Computed values

DFT (r2SCAN) predicts that LaNiIrGe2 (P4/nmm) has a DOS at E_F of 0.36 per eV per atom.

DFT (r2SCAN) gives La4CuSn8 (Pmm2) a DOS at E_F of 0.44 per eV per atom.

DFT (r2SCAN) predicts that LaMnFeP2 (I-4m2) has a DOS at E_F of 0.38 per eV per atom.

DFT (r2SCAN) predicts that V2RuIr5 (Pbam) has a DOS at E_F of 0.59 per eV per atom.